Calculated properties

r²SCAN predicts that SrLa2Fe6Si6 (space group I4/mmm) has a net magnetic moment per formula unit of 0.00 μB.
r²SCAN predicts that Y5Bi3 (space group P63/mcm) (remark: the magnetic order is undecided) has a net magnetic moment per formula unit of 1.30 μB.
r²SCAN predicts that As4Mn3 (space group #12) has a net magnetic moment per formula unit of 9.22 μB.
r²SCAN gives Br3Eu3Sb (space group #221) a net magnetic moment per formula unit of 21.0 μB.